DFT results

r2SCAN meta-GGA run on NaAl(TeO3)F2 [P2_1/c], window: 700 1400 finished: strongest Raman line between 700 and 1400 cm⁻¹ = 832 cm⁻¹, scattering efficiency of the strongest Raman line between 700 and 1400 cm⁻¹ = 103.4 10⁻⁹ per cm and steradian, scattering efficiency of all the Raman lines between 700 and 1400 cm⁻¹, longitudinal ones aside = 125.8 10⁻⁹ per cm and steradian, share of the strongest Raman line between 700 and 1400 cm⁻¹ in the spectrum's area = 37 %, highest vibration at Γ, without the longitudinal shift = 855 cm⁻¹